Simulation summary

When Tm3Cu4Ge4 (space group Immm) is calculated with r²SCAN, the copper electric field gradient (Vzz) is -1.72 ×10²¹ V/m², the (Vxx − Vyy)/Vzz at the Cu site is 0.73, the modulus of the copper nuclear quadrupole coupling e²Qq/h is 9.12 MHz and the frequency of the uppermost Cu NQR line is 4.95 MHz.
We ran r²SCAN on PdAg4Au2 (space group Cmmm) and found that its palladium electric field gradient (Vzz) is -1.07 ×10²¹ V/m², its modulus of the palladium nuclear quadrupole coupling e²Qq/h is 17.1 MHz and its frequency of the uppermost Pd NQR line is 5.01 MHz.
We ran r²SCAN on Li3VO4·6H2O (space group R3) and found that its lithium electric field gradient (Vzz) is 0.059 ×10²¹ V/m², its (Vxx − Vyy)/Vzz at the Li site is 0.71, its modulus of the lithium nuclear quadrupole coupling e²Qq/h is 0.057 MHz, its frequency of the uppermost Li NQR line is 0.031 MHz, its vanadium electric field gradient (Vzz) is -0.83 ×10²¹ V/m² and its (Vxx − Vyy)/Vzz at the V site is 0.00.
We ran r²SCAN on silver iridium oxide (AgIrO4) (space group No. 2) and found that its silver electric field gradient (Vzz) is 4.28 ×10²¹ V/m².